## CeY2UO8 (space group Pmmm)
DFT (r2SCAN) results
r2SCAN gap without the coupling: 1.69 eV

## Li$_2$HgP$_4$O$_{12}$ (space group P2$_1$/c)
DFT (r2SCAN) results
r2SCAN gap without the coupling: 4.02 eV

## Cs$_2$RbBr$_3$ (space group P$\bar{3}$m1)
DFT (r2SCAN) results
r2SCAN gap without the coupling: 4.97 eV

## Bi2Po2Se (space group R-3m)
DFT (r2SCAN) results
r2SCAN gap without the coupling: 0.16 eV

## Ba$_3$Sr$_2$CaTe$_6$ (space group C2/m)
DFT (r2SCAN) results
r2SCAN gap without the coupling: 1.93 eV

## Cs$_2$RbPaS$_4$ (space group P2/m)
DFT (r2SCAN) results
r2SCAN gap without the coupling: 1.79 eV

## C$_{12}$H$_{12}$Br$_2$CdN$_4$O$_6$ (space group Fdd2)
DFT (r2SCAN) results
r2SCAN gap without the coupling: 2.17 eV

## C24H30F8N2O6 (space group P-1)
DFT (r2SCAN) results
r2SCAN gap without the coupling: 4.29 eV

## WMoO$_6$ (space group Amm2)
DFT (r2SCAN) results
r2SCAN gap without the coupling: 1.85 eV

## PtSeO$_3$ (space group C2/m)
DFT (r2SCAN) results
r2SCAN gap without the coupling: 0.95 eV